Task: estimate the r2SCAN+rVV10 result for Ge3 S1 Se3 Y8 in R-3m.
Answer: resistivity times mean free path along worst axis 39.9 ×10⁻¹⁶ Ω m²

Q: What does r2SCAN+U give for NaCoInF6 in P-31c?
A: The electron mass (in the ab plane) is 0.60 m_e and the electron mass (along c) is 0.72 m_e.

Q: What does r2SCAN+rVV10 give for Ca5In2Bi6 intermetallic in Pbam?
A: The electrons per atom (filled shells, In 5s) is 1.2, the band centre from the Fermi level (filled shells, In 5s) is -5.86 eV, the electrons per atom (filled shells, In 5p) is 2.1, the electrons per atom (filled shells, Bi 6s) is 1.8, the band centre from the Fermi level (filled shells, Bi 6s) is -10.68 eV and the electrons per atom (filled shells, Bi 6p) is 4.1.

Task: estimate the HSE result for Al2 Ge1 Se1 in I-42d.
Answer: electronic permittivity 9.04, refractive index 3.01, birefringence 0.049, reflectance below the gap 0.251 and electronic polarisability 16.5 Å³ per formula unit